Task: estimate the DFT (r2SCAN) result for Y₃AgSiS₇ (P6₃).
Answer: volume of the unit cell (24 atoms) 495.6 Å³

Q: What does DFT (PBE) give for MnCoNi₂B₄ (Pm)?
A: The volume of the unit cell (Z = 1) is 64.02 Å³.

Task: estimate the PBEsol+D3(BJ) result for Rb₄CdP₂ (R3̄m).
Answer: volume of the unit cell (hexagonal axes, Z = 3) 771.6 Å³

Task: estimate the r²SCAN+rVV10 result for tetragonal TlSe.
Answer: volume of the unit cell (16 atoms) 452.3 Å³